First-principles data

Task: estimate the PBEsol+DMFT result for Ni4PtCo4 (I4/mmm, tetragonal) (+1.2% uniaxial strain along [100]).
Answer: Sommerfeld coefficient γ 216.09 mJ/(mol K²)

Q: What does PBEsol+DMFT give for AlFeCr2 (Pmmm, orthorhombic) (-2.4% biaxial strain in the (001) plane)?
A: The Sommerfeld coefficient γ is 13.440 mJ/(mol K²).

Task: estimate the r2SCAN result for CaCo3P2 (C2/m).
Answer: energy above the hull (EAH) 47 meV/atom, cohesive energy (E_coh) 4.51 eV atom⁻¹, Fermi-level density of states 0.46 per eV per atom, bare electronic specific heat coefficient γ 6.42 mJ/(mol K²) and calculated density 5.87 g/cm^3

Q: What does r2SCAN give for TaNbNi2B2 (Amm2)?
A: The energy above the hull (EAH) is 29 meV/atom, the cohesive energy (E_coh) is 6.63 eV atom⁻¹, the Fermi-level density of states is 0.37 per eV per atom, the bare electronic specific heat coefficient γ is 5.22 mJ/(mol K²), the calculated density is 10.36 g/cm^3 and the E_form (SOC) is -0.618 eV atom⁻¹.